First-principles data

Q: What does r²SCAN give for MnHgCl2 (C2/m, #12) (biaxially strained by +2.4% in the (010) plane)?
A: The maximum zone-centre phonon frequency ω_max of the modelled cell is 261.5 cm⁻¹ and the maximum local spin moment is 4.560 Bohr magnetons.

Task: estimate the DFT-LDA result for BiSbTe2Br2 (Pm, #6).
Answer: maximum zone-centre phonon frequency ω_max of the modelled cell 177.4 cm⁻¹